First-principles data

Task: estimate the DFT-r2SCAN result for ZnAuScCa (P4mm).
Answer: interband ε2 (0.5 eV) 92, interband ε2 (0.75 eV) 30, interband ε2 (1 eV) 20, interband ε2 (1.25 eV) 21, interband ε2 (1.5 eV) 16 and interband ε2 (2 eV) 9.2

Q: What does DFT-r2SCAN give for Al4GaZn (Cmcm)?
A: The interband ε2 (0.5 eV) is 216, the interband ε2 (0.75 eV) is 126, the interband ε2 (1 eV) is 86, the interband ε2 (1.25 eV) is 59, the interband ε2 (1.5 eV) is 42 and the interband ε2 (2 eV) is 25.

Q: What does r²SCAN+rVV10 give for CuSr (P6_3/mmc)?
A: The interband ε2 (3 eV) is 4.3 and the interband ε2 (5 eV) is 2.2.

Task: estimate the DFT-r2SCAN result for Cr2ErSi2 (I4/mmm).
Answer: interband ε2 (0.5 eV) 8.1, interband ε2 (0.75 eV) 27, interband ε2 (1 eV) 24, interband ε2 (1.25 eV) 18, interband ε2 (1.5 eV) 12 and interband ε2 (2 eV) 28

Task: estimate the DFT-r2SCAN result for AlAu6Ti2 (P4_2/mnm).
Answer: interband ε2 (0.5 eV) 68, interband ε2 (0.75 eV) 49, interband ε2 (1 eV) 34, interband ε2 (1.25 eV) 24, interband ε2 (1.5 eV) 21 and interband ε2 (2 eV) 14

Q: What does DFT-r2SCAN give for Y2Zn2Al (Cmmm)?
A: The interband ε2 (0.5 eV) is 66, the interband ε2 (0.75 eV) is 39, the interband ε2 (1 eV) is 22, the interband ε2 (1.25 eV) is 16, the interband ε2 (1.5 eV) is 18 and the interband ε2 (2 eV) is 12.

Q: What does DFT-r2SCAN give for RhNi8S8 (Fm-3m)?
A: The interband ε2 (0.5 eV) is 76, the interband ε2 (0.75 eV) is 32, the interband ε2 (1 eV) is 18, the interband ε2 (1.25 eV) is 16, the interband ε2 (1.5 eV) is 18 and the interband ε2 (2 eV) is 20.

Task: estimate the DFT-r2SCAN result for AgCu3Ba2As4 (P-4m2).
Answer: interband ε2 (0.5 eV) 51, interband ε2 (0.75 eV) 30, interband ε2 (1 eV) 11, interband ε2 (1.25 eV) 6.6, interband ε2 (1.5 eV) 5.9 and interband ε2 (2 eV) 4.1

Q: What does DFT-r2SCAN give for Fe2Pt (P63/mmc)?
A: The interband ε2 (3 eV) is 20 and the interband ε2 (5 eV) is 6.5.

Task: estimate the DFT-r2SCAN result for Pd9Nb2Sb (P4/mmm).
Answer: interband ε2 (3 eV) 24 and interband ε2 (5 eV) 7.6

Q: What does DFT-r2SCAN give for La4Ni3Zn (Pmm2)?
A: The interband ε2 (0.5 eV) is 72, the interband ε2 (0.75 eV) is 51, the interband ε2 (1 eV) is 38, the interband ε2 (1.25 eV) is 29, the interband ε2 (1.5 eV) is 26 and the interband ε2 (2 eV) is 20.

Q: What does DFT-r2SCAN give for InNi8Y3 (R3m)?
A: The interband ε2 (3 eV) is 13 and the interband ε2 (5 eV) is 7.7.